| crystal | space group | method | result |
|---|---|---|---|
| rhombohedral KPuO2 | No. 166 | r2SCAN+U | V_zz(K) -2.71 ×10²¹ V/m²; electric field gradient asymmetry η at the potassium nucleus 0.03; magnitude of the K quadrupole coupling constant 3.95 MHz; highest NQR transition frequency for K 1.97 MHz; V_zz(O) 0.65 ×10²¹ V/m²; electric field gradient asymmetry η at the oxygen nucleus 0.77 |
| Pd2Cu2Ag2Au | C2/m | r2SCAN | V_zz(Pd) -1.61 ×10²¹ V/m²; magnitude of the Pd quadrupole coupling constant 25.8 MHz; highest NQR transition frequency for Pd 7.73 MHz; V_zz(Cu) -0.28 ×10²¹ V/m²; electric field gradient asymmetry η at the copper nucleus 0.36 |